{"compound": "cubic ordered Rb0.75K0.25I", "space_group": "Pm-3m", "method": "PBE", "longitudinal speed of sound in a polycrystal [km/s]": 2.237, "transverse speed of sound in a polycrystal [km/s]": 1.244, "elastic Debye temperature [K]": 110.9}
{"compound": "cubic Al3BN4", "space_group": "P-43m", "method": "PET-OMAD-S (machine-learned potential)", "longitudinal speed of sound in a polycrystal [km/s]": 11.45, "transverse speed of sound in a polycrystal [km/s]": 6.926, "elastic Debye temperature [K]": 1086}
{"compound": "cubic Al4NP3", "space_group": "P-43m", "method": "PET-OMAD-S (machine-learned potential)", "longitudinal speed of sound in a polycrystal [km/s]": 8.163, "transverse speed of sound in a polycrystal [km/s]": 4.506, "elastic Debye temperature [K]": 577.0}
{"compound": "rock-salt CaTe", "space_group": "Fm-3m", "system": "-3% biaxial strain in the (111) plane", "method": "PBEsol", "longitudinal speed of sound in a polycrystal [km/s]": 4.245, "transverse speed of sound in a polycrystal [km/s]": 2.438, "elastic Debye temperature [K]": 259.3}
{"compound": "cubic SZn", "experimental value": "longitudinal speed of sound = 5.51 km/s (β), transverse speed of sound = 2.56 km/s (sphalerite, mean value for mineral), Debye temperature = 315 K (zincblende)", "method": "PET-OMAD-S (machine-learned potential)", "longitudinal speed of sound in a polycrystal [km/s]": 5.342, "transverse speed of sound in a polycrystal [km/s]": 2.812, "elastic Debye temperature [K]": 349.5}
{"compound": "B2 ClCs", "experimental value": "longitudinal speed of sound = 2.82 km/s (ClCs type, 286 K, Hill average from single-crystal constants, ultrasonic pulse), transverse speed of sound = 1.586 km/s (ClCs type, 298 K, Hill average from single-crystal constants, ultrasonic pulse), Debye temperature = 168 K (ClCs structure, 0 K, from elastic constants, low-temperature limit)", "method": "LDA", "longitudinal speed of sound in a polycrystal [km/s]": 3.128, "transverse speed of sound in a polycrystal [km/s]": 1.780, "elastic Debye temperature [K]": 187.0}
{"compound": "zinc-blende AsGa", "system": "uniaxial strain ∥ [110]: -1.2%", "experimental value": "unstrained AsGa (F-43m): longitudinal speed of sound = 5.09 km/s (298 K), transverse speed of sound = 3.35 km/s (single crystal, 300 K, piezoelectrically active shear mode), Debye temperature = 350 K", "method": "PBEsol", "longitudinal speed of sound in a polycrystal [km/s]": 4.935, "transverse speed of sound in a polycrystal [km/s]": 2.849, "elastic Debye temperature [K]": 333.3}
{"compound": "B4SbP3", "space_group": "P-43m", "method": "PBEsol", "longitudinal speed of sound in a polycrystal [km/s]": 8.864, "transverse speed of sound in a polycrystal [km/s]": 5.663, "elastic Debye temperature [K]": 788.4}
{"compound": "cubic ordered Sn0.375Si0.625", "space_group": "P-43m", "method": "GFN1-xTB (tight binding)", "longitudinal speed of sound in a polycrystal [km/s]": 5.150, "transverse speed of sound in a polycrystal [km/s]": 2.522, "elastic Debye temperature [K]": 286.2}
{"compound": "rock-salt CaO", "space_group": "Fm-3m", "system": "P = 12 GPa", "experimental value": "CaO (lime, Fm-3m) at ambient pressure: Debye temperature = 654 K (from elastic constants); CaO (rock salt, Fm-3m) at ambient pressure: longitudinal speed of sound = 8.211 km/s (single crystal, 298 K, Hill average from single-crystal constants, ultrasonic pulse), transverse speed of sound = 4.92 km/s (298 K, Hill average of single-crystal constants, ultrasonic pulse)", "method": "PET-OMAD-S (machine-learned potential)", "longitudinal speed of sound in a polycrystal [km/s]": 8.565, "transverse speed of sound in a polycrystal [km/s]": 4.841, "elastic Debye temperature [K]": 693.0}
{"compound": "Rb3KH4", "space_group": "Pm-3m", "method": "PBEsol", "longitudinal speed of sound in a polycrystal [km/s]": 3.222, "transverse speed of sound in a polycrystal [km/s]": 1.961, "elastic Debye temperature [K]": 220.2}
{"compound": "AuCu3-type Pd3Sc", "method": "PET-OMAD-S (machine-learned potential)", "longitudinal speed of sound in a polycrystal [km/s]": 4.830, "transverse speed of sound in a polycrystal [km/s]": 2.513, "elastic Debye temperature [K]": 336.7}
{"compound": "antifluorite Rb2S", "space_group": "Fm-3m", "system": "+1.5% uniaxial strain along [001]", "method": "PBEsol", "longitudinal speed of sound in a polycrystal [km/s]": 3.083, "transverse speed of sound in a polycrystal [km/s]": 1.638, "elastic Debye temperature [K]": 162.8}
{"compound": "fluorite-type SrCl2", "space_group": "Fm-3m", "experimental value": "longitudinal speed of sound = 4.152 km/s (fluorite, 300 K, isotropic Hill average from single-crystal constants, pulse ultrasonic elastic constants), transverse speed of sound = 2.168 km/s (fluorite, 300 K, isotropic Hill average from single-crystal constants, pulse ultrasonic elastic constants), Debye temperature = 236.7 K (fluorite, single crystal, 298 K, from elastic constants, isotropic Hill average from single-crystal elastic constants, Brillouin scattering)", "method": "PET-OMAD-S (machine-learned potential)", "longitudinal speed of sound in a polycrystal [km/s]": 4.183, "transverse speed of sound in a polycrystal [km/s]": 2.131, "elastic Debye temperature [K]": 235.6}
{"compound": "fcc Pb", "experimental value": "longitudinal speed of sound = 1.96 km/s (298 K), transverse speed of sound = 690 m/s (298 K, rolled), Debye temperature = 88 K (fcc)", "method": "PBE", "longitudinal speed of sound in a polycrystal [km/s]": 2.223, "transverse speed of sound in a polycrystal [km/s]": 0.977, "elastic Debye temperature [K]": 103.5}
{"compound": "zinc-blende CdS", "experimental value": "CdS (P63mc): longitudinal speed of sound = 4.25 km/s (single crystal, low temperature, resonant Brillouin scattering); CdS (hexagonal, point group 6mm, P63mc): transverse speed of sound = 1800 m/s, or 1.8 km/s (single crystal, shear mode); CdS (wurtzite, P63mc): Debye temperature = 219 K (0 K)", "method": "Stillinger-Weber (force field)", "longitudinal speed of sound in a polycrystal [km/s]": 4.913, "transverse speed of sound in a polycrystal [km/s]": 2.937, "elastic Debye temperature [K]": 331.6}
{"compound": "cubic beryllium zinc sulfide BeZn3S4", "space_group": "P-43m", "method": "PBE", "longitudinal speed of sound in a polycrystal [km/s]": 5.856, "transverse speed of sound in a polycrystal [km/s]": 3.248, "elastic Debye temperature [K]": 406.4}
{"compound": "3C-SiC", "space_group": "F-43m", "system": "+1.5% uniaxial strain along [111]", "experimental value": "unstrained SiC (3C, F-43m): Debye temperature = 1200 K (300 K); unstrained SiC (cubic, F-43m): longitudinal speed of sound = 11.2 km/s; unstrained SiC (phase not stated): transverse speed of sound = 7.49 km/s", "method": "PBEsol", "longitudinal speed of sound in a polycrystal [km/s]": 11.99, "transverse speed of sound in a polycrystal [km/s]": 7.618, "elastic Debye temperature [K]": 1140}
{"compound": "trigonal ordered In0.5Al0.5P", "space_group": "P3m1", "system": "(0001) biaxial strain, ε = +0.8%", "method": "PBEsol", "longitudinal speed of sound in a polycrystal [km/s]": 5.747, "transverse speed of sound in a polycrystal [km/s]": 3.173, "elastic Debye temperature [K]": 369.8}